Simulation summary

Crystal  Symmetry  Functional  Orbital magnetic moment of cobalt with spins along the b axis [μ_B]
Fe8Co2Rh  C2/m  r2SCAN with spin–orbit coupling  0.067